Computed values

## ordered W0.5Mo0.5Rh3 in P-6m2
DFT (r2SCAN) results
ΔE_hull: 0.0 meV atom⁻¹
cohesion energy: 6.05 eV per atom
density of states at the Fermi level: 0.81 per eV per atom
bare Sommerfeld coefficient: 7.64 mJ/(mol K²)
theoretical density: 13.28 g/cm³
formation energy with SOC: -0.267 eV per atom

## Al2Ba2Si3 in C2/m
DFT (r2SCAN) results
ΔE_hull: 68 meV atom⁻¹
cohesion energy: 3.97 eV per atom
density of states at the Fermi level: 0.39 per eV per atom
bare Sommerfeld coefficient: 6.44 mJ/(mol K²)
theoretical density: 3.63 g/cm³

## AlAuCa in P-62m
DFT (r2SCAN) results
ΔE_hull: 53 meV atom⁻¹
cohesion energy: 3.73 eV per atom
density of states at the Fermi level: 0.53 per eV per atom
bare Sommerfeld coefficient: 3.75 mJ/(mol K²)
theoretical density: 6.87 g/cm³
formation energy with SOC: -0.721 eV per atom

## CuNbSc in P4/nmm
DFT (r2SCAN) results
ΔE_hull: 118 meV atom⁻¹
cohesion energy: 4.85 eV per atom
density of states at the Fermi level: 0.71 per eV per atom
bare Sommerfeld coefficient: 5.04 mJ/(mol K²)
theoretical density: 6.39 g/cm³

## Cu2NaRb2F7 in I4/mmm
DFT (r2SCAN) results
ΔE_hull: 73 meV atom⁻¹
cohesion energy: 3.78 eV per atom
density of states at the Fermi level: 0.15 per eV per atom
bare Sommerfeld coefficient: 4.3 mJ/(mol K²)
theoretical density: 4.30 g/cm³

## AuRh5Mg2B2 in P4/mbm
DFT (r2SCAN) results
ΔE_hull: 0.0 meV atom⁻¹
cohesion energy: 5.12 eV per atom
density of states at the Fermi level: 0.40 per eV per atom
bare Sommerfeld coefficient: 9.4 mJ/(mol K²)
theoretical density: 9.68 g/cm³
formation energy with SOC: -0.483 eV per atom

## ZnPd5Ca6 in Immm
DFT (r2SCAN) results
ΔE_hull: 73 meV atom⁻¹
cohesion energy: 3.46 eV per atom
density of states at the Fermi level: 0.31 per eV per atom
bare Sommerfeld coefficient: 8.6 mJ/(mol K²)
theoretical density: 5.28 g/cm³

## RuMn2Cr in Fm-3m
DFT (r2SCAN) results
ΔE_hull: 0.0 meV atom⁻¹
cohesion energy: 4.21 eV per atom
density of states at the Fermi level: 0.36 per eV per atom
bare Sommerfeld coefficient: 3.40 mJ/(mol K²)
theoretical density: 7.94 g/cm³

## RhFe2Zr3 in P4/mmm
DFT (r2SCAN) results
ΔE_hull: 70 meV atom⁻¹
cohesion energy: 5.63 eV per atom
density of states at the Fermi level: 0.57 per eV per atom
bare Sommerfeld coefficient: 8.10 mJ/(mol K²)
theoretical density: 8.03 g/cm³

## Pd2RuLa8C in P2/m
DFT (r2SCAN) results
ΔE_hull: 93 meV atom⁻¹
cohesion energy: 4.81 eV per atom
density of states at the Fermi level: 0.90 per eV per atom
bare Sommerfeld coefficient: 25.4 mJ/(mol K²)
theoretical density: 6.21 g/cm³

## InPd3Mg2Y3 in Amm2
DFT (r2SCAN) results
ΔE_hull: 0.0 meV atom⁻¹
cohesion energy: 4.15 eV per atom
density of states at the Fermi level: 0.67 per eV per atom
bare Sommerfeld coefficient: 14.13 mJ/(mol K²)
theoretical density: 6.37 g/cm³

## IrHf3N in Cmcm
DFT (r2SCAN) results
ΔE_hull: 0.0 meV atom⁻¹
cohesion energy: 7.51 eV per atom
density of states at the Fermi level: 0.38 per eV per atom
bare Sommerfeld coefficient: 4.45 mJ/(mol K²)
theoretical density: 15.1 g/cm³
formation energy with SOC: -1.316 eV per atom

## Sn7Y3 in Cmmm
DFT (r2SCAN) results
ΔE_hull: 37 meV atom⁻¹
cohesion energy: 4.06 eV per atom
density of states at the Fermi level: 0.33 per eV per atom
bare Sommerfeld coefficient: 7.8 mJ/(mol K²)
theoretical density: 6.97 g/cm³
formation energy with SOC: -0.540 eV per atom

## KNiNp2S4 in Cmcm
DFT (r2SCAN) results
ΔE_hull: 13 meV atom⁻¹
cohesion energy: 4.98 eV per atom
density of states at the Fermi level: 0.39 per eV per atom
bare Sommerfeld coefficient: 7.36 mJ/(mol K²)
theoretical density: 6.27 g/cm³
formation energy with SOC: -1.690 eV per atom

## CoMn3Ta2 in R-3m
DFT (r2SCAN) results
ΔE_hull: 64 meV atom⁻¹
cohesion energy: 5.17 eV per atom
density of states at the Fermi level: 0.46 per eV per atom
bare Sommerfeld coefficient: 6.54 mJ/(mol K²)
theoretical density: 11.8 g/cm³
formation energy with SOC: -0.122 eV per atom

## Hf3NiZn2Al3 in P-62m
DFT (r2SCAN) results
ΔE_hull: 0.0 meV atom⁻¹
cohesion energy: 4.70 eV per atom
density of states at the Fermi level: 0.31 per eV per atom
bare Sommerfeld coefficient: 6.66 mJ/(mol K²)
theoretical density: 9.14 g/cm³
formation energy with SOC: -0.535 eV per atom

## InCa5Si2 in I4/mcm
DFT (r2SCAN) results
ΔE_hull: 0.0 meV atom⁻¹
cohesion energy: 3.33 eV per atom
density of states at the Fermi level: 0.37 per eV per atom
bare Sommerfeld coefficient: 7.04 mJ/(mol K²)
theoretical density: 2.66 g/cm³

## SnIn3Sr2 in Cm
DFT (r2SCAN) results
ΔE_hull: 51 meV atom⁻¹
cohesion energy: 2.92 eV per atom
density of states at the Fermi level: 0.38 per eV per atom
bare Sommerfeld coefficient: 5.34 mJ/(mol K²)
theoretical density: 5.84 g/cm³
formation energy with SOC: -0.580 eV per atom

## RuLaCa2Sr in P4/mmm
DFT (r2SCAN) results
ΔE_hull: 80 meV atom⁻¹
cohesion energy: 3.29 eV per atom
density of states at the Fermi level: 0.80 per eV per atom
bare Sommerfeld coefficient: 9.40 mJ/(mol K²)
theoretical density: 3.71 g/cm³

## Ni8Sc3Sb in R3m
DFT (r2SCAN) results
ΔE_hull: 94 meV atom⁻¹
cohesion energy: 4.74 eV per atom
density of states at the Fermi level: 0.76 per eV per atom
bare Sommerfeld coefficient: 21.6 mJ/(mol K²)
theoretical density: 7.49 g/cm³
formation energy with SOC: -0.422 eV per atom

## InCu4Mn in P63mc
DFT (r2SCAN) results
ΔE_hull: 0.0 meV atom⁻¹
cohesion energy: 3.60 eV per atom
density of states at the Fermi level: 0.27 per eV per atom
bare Sommerfeld coefficient: 3.78 mJ/(mol K²)
theoretical density: 8.55 g/cm³

## Ga4PdNiSr2 in Amm2
DFT (r2SCAN) results
ΔE_hull: 35 meV atom⁻¹
cohesion energy: 3.54 eV per atom
density of states at the Fermi level: 0.41 per eV per atom
bare Sommerfeld coefficient: 7.68 mJ/(mol K²)
theoretical density: 6.13 g/cm³

## ScCuP2 in P4/nmm
DFT (r2SCAN) results
ΔE_hull: 42 meV atom⁻¹
cohesion energy: 4.56 eV per atom
density of states at the Fermi level: 0.19 per eV per atom
bare Sommerfeld coefficient: 1.84 mJ/(mol K²)
theoretical density: 4.72 g/cm³

## AlPt2Sc2 in Immm
DFT (r2SCAN) results
ΔE_hull: 64 meV atom⁻¹
cohesion energy: 5.80 eV per atom
density of states at the Fermi level: 0.51 per eV per atom
bare Sommerfeld coefficient: 6.05 mJ/(mol K²)
theoretical density: 9.24 g/cm³
formation energy with SOC: -1.194 eV per atom

## VW2Ir9 in P4/mmm
DFT (r2SCAN) results
ΔE_hull: 45 meV atom⁻¹
cohesion energy: 7.44 eV per atom
density of states at the Fermi level: 0.55 per eV per atom
bare Sommerfeld coefficient: 15.5 mJ/(mol K²)
theoretical density: 20.78 g/cm³
formation energy with SOC: -0.378 eV per atom

## ZnPdTm in P-62m
DFT (r2SCAN) results
ΔE_hull: 15 meV atom⁻¹
density of states at the Fermi level: 0.66 per eV per atom
bare Sommerfeld coefficient: 4.65 mJ/(mol K²)
theoretical density: 10.07 g/cm³

## TiEuN2 in Pmmn
DFT (r2SCAN) results
ΔE_hull: 0.0 meV atom⁻¹
cohesion energy: 5.77 eV per atom
density of states at the Fermi level: 0.26 per eV per atom
bare Sommerfeld coefficient: 2.40 mJ/(mol K²)
theoretical density: 6.85 g/cm³

## AuBa4S3 in Pmmm
r2SCAN+rVV10 results
ΔE_hull: 90 meV atom⁻¹
cohesion energy: 4.68 eV per atom
density of states at the Fermi level: 0.51 per eV per atom
bare Sommerfeld coefficient: 9.60 mJ/(mol K²)
theoretical density: 5.23 g/cm³
formation energy with SOC: -1.937 eV per atom

## In7Ir2Ca in I4/mmm
DFT (r2SCAN) results
ΔE_hull: 33 meV atom⁻¹
cohesion energy: 3.67 eV per atom
density of states at the Fermi level: 0.54 per eV per atom
bare Sommerfeld coefficient: 12.6 mJ/(mol K²)
theoretical density: 8.95 g/cm³
formation energy with SOC: -0.352 eV per atom

## MoSb2S in C2/m
DFT (r2SCAN) results
ΔE_hull: 0.0 meV atom⁻¹
cohesion energy: 3.82 eV per atom
density of states at the Fermi level: 0.15 per eV per atom
bare Sommerfeld coefficient: 1.44 mJ/(mol K²)
theoretical density: 6.32 g/cm³
formation energy with SOC: -0.400 eV per atom

## Rh3RuHf4 in P4/mmm
DFT (r2SCAN) results
ΔE_hull: 57 meV atom⁻¹
cohesion energy: 6.88 eV per atom
density of states at the Fermi level: 0.78 per eV per atom
bare Sommerfeld coefficient: 14.64 mJ/(mol K²)
theoretical density: 13.63 g/cm³
formation energy with SOC: -0.876 eV per atom

## BaCu2Ge2 in I4/mmm
DFT (r2SCAN) results
ΔE_hull: 37 meV atom⁻¹
cohesion energy: 3.86 eV per atom
density of states at the Fermi level: 0.37 per eV per atom
bare Sommerfeld coefficient: 4.40 mJ/(mol K²)
theoretical density: 6.78 g/cm³